| Compound | Space group | System | Method | Result |
|---|---|---|---|---|
| AlZn2AcSi | Imm2 | - | r²SCAN | energy above the ground-state hull 4 meV/atom; crystal binding energy relative to isolated atoms 3.39 eV/atom; density of states at the Fermi level 0.24 per eV per atom; bare Sommerfeld coefficient 2.80 mJ/(mol K²); volumetric mass density 6.77 g/cc; DFT+SOC formation energy -0.439 eV/atom |
| Cu2Cr3HfSe8 | R-3m | - | r²SCAN | vibrational entropy at 50 K 52 J/(mol K); vibrational entropy at 100 K 165 J/(mol K); vibrational entropy at 200 K 353 J/(mol K); vibrational entropy at 298 K 482 J/(mol K); vibrational entropy at 600 K 718 J/(mol K); vibrational entropy at 1000 K 895 J/(mol K) |
| GaNiO3 | P-1 | - | r2SCAN+U | isochoric heat capacity CV at T = 50 K 7.0 J/(mol K); isochoric heat capacity CV at T = 100 K 29.0 J/(mol K); isochoric heat capacity CV at T = 200 K 69.0 J/(mol K); isochoric heat capacity CV at T = 298 K 91.5 J/(mol K); isochoric heat capacity CV at T = 600 K 114.5 J/(mol K); isochoric heat capacity CV at T = 1000 K 121.0 J/(mol K) |
| V2TiC2 | R-3m | element: V | r2SCAN, harmonic | upper-to-lower edge frequency ratio of the lowest phonon band gap (r2SCAN, 1 if no gap) 1.34; zero-point energy (r2SCAN) 79.5 meV/atom; entropy of lattice vibrations at 298 K at the r2SCAN level 70.0 J/(mol K); r2SCAN V-projected mean phonon frequency ⟨ω⟩ 276 cm⁻¹; ⟨F⟩_V (r²SCAN) 254 N/m; RMS displacement of V along one axis at 0 K (r2SCAN) 0.0364 Å |
| AlAg2S3 | Imm2 | - | r²SCAN | energy above the ground-state hull 85 meV/atom; crystal binding energy relative to isolated atoms 3.59 eV/atom; density of states at the Fermi level 0.48 per eV per atom; bare Sommerfeld coefficient 6.78 mJ/(mol K²); volumetric mass density 4.32 g/cc |
| ordered W0.5Mo0.5 | P4/nmm | - | r²SCAN | energy above the ground-state hull 7 meV/atom; crystal binding energy relative to isolated atoms 6.80 eV/atom; density of states at the Fermi level 0.49 per eV per atom; bare Sommerfeld coefficient 1.16 mJ/(mol K²); volumetric mass density 14.72 g/cc; DFT+SOC formation energy 0.007 eV/atom |
| IrRuLaAs2 | I-4m2 | - | PBEsol+DMFT | Sommerfeld coefficient γ 5.655 mJ/(mol K²) |
| RuAl2 | I4/mmm | - | PBEsol+DMFT | Sommerfeld coefficient γ 0.651 mJ/(mol K²) |